DFT results

| Crystal | Symmetry | System | Method | Remark | Result |
|---|---|---|---|---|---|
| RbSr$_4$B$_3$O$_9$ | No. 40 | p-type carriers | r2SCAN + SOC | The holes are so heavy that they may hop rather than move in bands, which the calculation assumes | Seebeck coefficient α for a doping density of 1e+18/cm³ at 600 K 754 μV/K; Seebeck coefficient α for a doping density of 1e+19/cm³ at 600 K 556 μV/K; Seebeck coefficient α for a doping density of 1e+20/cm³ at 600 K 357 μV/K; Seebeck coefficient α for a doping density of 1e+21/cm³ at 600 K 154 μV/K |
| MoLu$_2$O$_6$ | No. 15 | conduction-band electrons | r2SCAN + SOC | The electrons are so heavy that they may hop rather than move in bands, which the calculation assumes | Seebeck coefficient α for a doping density of 1e+18/cm³ at 600 K -750 μV/K; Seebeck coefficient α for a doping density of 1e+19/cm³ at 600 K -552 μV/K; Seebeck coefficient α for a doping density of 1e+20/cm³ at 600 K -353 μV/K; Seebeck coefficient α for a doping density of 1e+21/cm³ at 600 K -155 μV/K |
| CuSrAs | No. 194 | conduction-band electrons | HSE06 + SOC | - | Seebeck coefficient α for a doping density of 1e+18/cm³ at 600 K -264 μV/K; Seebeck coefficient α for a doping density of 1e+19/cm³ at 600 K -470 μV/K; Seebeck coefficient α for a doping density of 1e+20/cm³ at 600 K -282 μV/K; Seebeck coefficient α for a doping density of 1e+21/cm³ at 600 K -111 μV/K |
| molybdenum dioxydibromide | No. 9 | conduction-band electrons | r2SCAN + SOC | - | Seebeck coefficient α for a doping density of 1e+18/cm³ at 600 K -659 μV/K; Seebeck coefficient α for a doping density of 1e+19/cm³ at 600 K -461 μV/K; Seebeck coefficient α for a doping density of 1e+20/cm³ at 600 K -266 μV/K; Seebeck coefficient α for a doping density of 1e+21/cm³ at 600 K -119 μV/K |
| orthorhombic BaZnTe2O7 | Ama2, No. 40 | n-type conduction | HSE06 + SOC | - | Seebeck coefficient α for a doping density of 1e+18/cm³ at 600 K -656 μV/K; Seebeck coefficient α for a doping density of 1e+19/cm³ at 600 K -457 μV/K; Seebeck coefficient α for a doping density of 1e+20/cm³ at 600 K -259 μV/K; Seebeck coefficient α for a doping density of 1e+21/cm³ at 600 K -65 μV/K |
| silver tetrathioarsenate | No. 218 | conduction-band electrons | r2SCAN + SOC | The undoped crystal's own electrons and holes change the coefficient by 10 μV/K or more up to 10¹⁸ per cm³ at 900 K, and the second set's often at heavier doping and lower temperature too. Those values hang on the gap, and on giving electrons and holes the same relaxation time. r2SCAN usually makes a gap too narrow. HSE06 gives these bands a gap of 1.38 eV | Seebeck coefficient α for a doping density of 1e+18/cm³ at 600 K -396 μV/K; Seebeck coefficient α for a doping density of 1e+19/cm³ at 600 K -211 μV/K; Seebeck coefficient α for a doping density of 1e+20/cm³ at 600 K -85 μV/K |
| CdMg$_5$S$_6$ | No. 12 | conduction-band electrons | HSE06 + SOC | - | Seebeck coefficient α for a doping density of 1e+18/cm³ at 600 K -543 μV/K; Seebeck coefficient α for a doping density of 1e+19/cm³ at 600 K -347 μV/K; Seebeck coefficient α for a doping density of 1e+20/cm³ at 600 K -163 μV/K; Seebeck coefficient α for a doping density of 1e+21/cm³ at 600 K -43 μV/K |
| AuCdRbS$_2$ | No. 54 | conduction-band electrons | r2SCAN + SOC | - | Seebeck coefficient α for a doping density of 1e+18/cm³ at 600 K -533 μV/K; Seebeck coefficient α for a doping density of 1e+19/cm³ at 600 K -336 μV/K; Seebeck coefficient α for a doping density of 1e+20/cm³ at 600 K -157 μV/K; Seebeck coefficient α for a doping density of 1e+21/cm³ at 600 K -52 μV/K |
| ZnMg$_{15}$O$_{16}$ | No. 123 | conduction-band electrons | r2SCAN + SOC | - | Seebeck coefficient α for a doping density of 1e+18/cm³ at 600 K -456 μV/K; Seebeck coefficient α for a doping density of 1e+19/cm³ at 600 K -262 μV/K; Seebeck coefficient α for a doping density of 1e+20/cm³ at 600 K -99 μV/K |
| RbCu2VS4 | Ama2 | electrons | r2SCAN + SOC | The undoped crystal's own electrons and holes change the coefficient by 10 μV/K or more up to 10¹⁹ per cm³ at 900 K, and the second set's often at heavier doping and lower temperature too. Those values hang on the gap, and on giving electrons and holes the same relaxation time. r2SCAN usually makes a gap too narrow; The electrons are so heavy that they may hop rather than move in bands, which the calculation assumes | Seebeck coefficient α for a doping density of 1e+18/cm³ at 600 K -798 μV/K; Seebeck coefficient α for a doping density of 1e+19/cm³ at 600 K -600 μV/K; Seebeck coefficient α for a doping density of 1e+20/cm³ at 600 K -402 μV/K; Seebeck coefficient α for a doping density of 1e+21/cm³ at 600 K -207 μV/K |
| GeSbS | No. 52 | p-type carriers | HSE06 + SOC | - | Seebeck coefficient α for a doping density of 1e+18/cm³ at 600 K 724 μV/K; Seebeck coefficient α for a doping density of 1e+19/cm³ at 600 K 526 μV/K; Seebeck coefficient α for a doping density of 1e+20/cm³ at 600 K 330 μV/K; Seebeck coefficient α for a doping density of 1e+21/cm³ at 600 K 148 μV/K |
| Ag2B2SeS3 | C2 | holes | HSE06 + SOC | - | Seebeck coefficient α for a doping density of 1e+18/cm³ at 600 K 674 μV/K; Seebeck coefficient α for a doping density of 1e+19/cm³ at 600 K 478 μV/K; Seebeck coefficient α for a doping density of 1e+20/cm³ at 600 K 296 μV/K; Seebeck coefficient α for a doping density of 1e+21/cm³ at 600 K 155 μV/K |
| PtCuPS$_2$ | No. 36 | p-type carriers | r2SCAN + SOC | The undoped crystal's own electrons and holes change the coefficient by 10 μV/K or more up to 10¹⁹ per cm³ at 300 K, up to 10¹⁹ at 600 K and up to 10²⁰ at 900 K, and the second set's often at heavier doping and lower temperature too. Those values, of which some even have their sign reversed, hang on the gap, and on giving electrons and holes the same relaxation time. r2SCAN usually makes a gap too narrow. HSE06 gives these bands a gap of 0.71 eV | Seebeck coefficient α for a doping density of 1e+18/cm³ at 600 K -17 μV/K; Seebeck coefficient α for a doping density of 1e+19/cm³ at 600 K 51 μV/K; Seebeck coefficient α for a doping density of 1e+20/cm³ at 600 K 129 μV/K; Seebeck coefficient α for a doping density of 1e+21/cm³ at 600 K 62 μV/K |
| Ca2TiO4 | Fddd | holes | HSE06 + SOC | - | Seebeck coefficient α for a doping density of 1e+18/cm³ at 600 K 789 μV/K; Seebeck coefficient α for a doping density of 1e+19/cm³ at 600 K 591 μV/K; Seebeck coefficient α for a doping density of 1e+20/cm³ at 600 K 393 μV/K; Seebeck coefficient α for a doping density of 1e+21/cm³ at 600 K 196 μV/K |
| K$_2$GeAs$_2$ | No. 72 | conduction-band electrons | HSE06 + SOC | - | Seebeck coefficient α for a doping density of 1e+18/cm³ at 600 K -684 μV/K; Seebeck coefficient α for a doping density of 1e+19/cm³ at 600 K -486 μV/K; Seebeck coefficient α for a doping density of 1e+20/cm³ at 600 K -293 μV/K; Seebeck coefficient α for a doping density of 1e+21/cm³ at 600 K -130 μV/K |
| Bi$_2$Ba$_2$O$_2$S$_3$ | No. 12 | p-type carriers | r2SCAN + SOC | - | Seebeck coefficient α for a doping density of 1e+18/cm³ at 600 K 624 μV/K; Seebeck coefficient α for a doping density of 1e+19/cm³ at 600 K 427 μV/K; Seebeck coefficient α for a doping density of 1e+20/cm³ at 600 K 241 μV/K; Seebeck coefficient α for a doping density of 1e+21/cm³ at 600 K 91 μV/K |
| zirconium triselenide | No. 11 | p-type carriers | r2SCAN + SOC | The undoped crystal's own electrons and holes change the coefficient by 10 μV/K or more up to 10¹⁸ per cm³ at 600 K and up to 10¹⁹ at 900 K, and the second set's often at heavier doping and lower temperature too. Those values, of which some even have their sign reversed, hang on the gap, and on giving electrons and holes the same relaxation time. r2SCAN usually makes a gap too narrow. HSE06 gives these bands a gap of 0.93 eV | Seebeck coefficient α for a doping density of 1e+18/cm³ at 600 K 207 μV/K; Seebeck coefficient α for a doping density of 1e+19/cm³ at 600 K 403 μV/K; Seebeck coefficient α for a doping density of 1e+20/cm³ at 600 K 219 μV/K; Seebeck coefficient α for a doping density of 1e+21/cm³ at 600 K 73 μV/K |
| SrH4P2O6 | P-1 | electrons | r2SCAN + SOC | - | Seebeck coefficient α for a doping density of 1e+18/cm³ at 600 K -771 μV/K; Seebeck coefficient α for a doping density of 1e+19/cm³ at 600 K -572 μV/K; Seebeck coefficient α for a doping density of 1e+20/cm³ at 600 K -374 μV/K; Seebeck coefficient α for a doping density of 1e+21/cm³ at 600 K -181 μV/K |
| AgPt2Se3 | P-3m1 | holes | r2SCAN + SOC | The undoped crystal's own electrons and holes change the coefficient by 10 μV/K or more up to 10¹⁹ per cm³ at 300 K, up to 10²⁰ at 600 K and up to 10²¹ at 900 K, and the second set's often at heavier doping and lower temperature too. Those values, of which some even have their sign reversed, hang on the gap, and on giving electrons and holes the same relaxation time. r2SCAN usually makes a gap too narrow. HSE06 gives these bands a gap of 0.55 eV | Seebeck coefficient α for a doping density of 1e+18/cm³ at 600 K -226 μV/K; Seebeck coefficient α for a doping density of 1e+19/cm³ at 600 K -190 μV/K; Seebeck coefficient α for a doping density of 1e+20/cm³ at 600 K 199 μV/K; Seebeck coefficient α for a doping density of 1e+21/cm³ at 600 K 156 μV/K |
| minyulite (KAl$_2$(PO$_4$)$_2$F·4H$_2$O) | - | p-type carriers | HSE06 + SOC | The holes are so heavy that they may hop rather than move in bands, which the calculation assumes | Seebeck coefficient α for a doping density of 1e+18/cm³ at 600 K 835 μV/K; Seebeck coefficient α for a doping density of 1e+19/cm³ at 600 K 637 μV/K; Seebeck coefficient α for a doping density of 1e+20/cm³ at 600 K 438 μV/K; Seebeck coefficient α for a doping density of 1e+21/cm³ at 600 K 236 μV/K |
| barium gallate | No. 36 | p-type carriers | r2SCAN + SOC | The holes are so heavy that they may hop rather than move in bands, which the calculation assumes | Seebeck coefficient α for a doping density of 1e+18/cm³ at 600 K 848 μV/K; Seebeck coefficient α for a doping density of 1e+19/cm³ at 600 K 649 μV/K; Seebeck coefficient α for a doping density of 1e+20/cm³ at 600 K 451 μV/K; Seebeck coefficient α for a doping density of 1e+21/cm³ at 600 K 251 μV/K |
| In$_3$AsP$_2$ | No. 9 | p-type carriers | r2SCAN + SOC | The undoped crystal's own electrons and holes change the coefficient by 10 μV/K or more up to 10¹⁸ per cm³ at 900 K, and the second set's often at heavier doping and lower temperature too. Those values hang on the gap, and on giving electrons and holes the same relaxation time. r2SCAN usually makes a gap too narrow. HSE06 gives these bands a gap of 1.02 eV | Seebeck coefficient α for a doping density of 1e+18/cm³ at 600 K 599 μV/K; Seebeck coefficient α for a doping density of 1e+19/cm³ at 600 K 403 μV/K; Seebeck coefficient α for a doping density of 1e+20/cm³ at 600 K 221 μV/K; Seebeck coefficient α for a doping density of 1e+21/cm³ at 600 K 84 μV/K |
| AgC$_5$O$_3$NH$_4$S | No. 5 | p-type carriers | HSE06 + SOC | The holes are so heavy that they may hop rather than move in bands, which the calculation assumes | Seebeck coefficient α for a doping density of 1e+18/cm³ at 600 K 775 μV/K; Seebeck coefficient α for a doping density of 1e+19/cm³ at 600 K 577 μV/K; Seebeck coefficient α for a doping density of 1e+20/cm³ at 600 K 378 μV/K; Seebeck coefficient α for a doping density of 1e+21/cm³ at 600 K 180 μV/K |
| In$_4$Ba$_3$O$_9$ | No. 155 | conduction-band electrons | HSE06 + SOC | - | Seebeck coefficient α for a doping density of 1e+18/cm³ at 600 K -419 μV/K; Seebeck coefficient α for a doping density of 1e+19/cm³ at 600 K -227 μV/K; Seebeck coefficient α for a doping density of 1e+20/cm³ at 600 K -78 μV/K |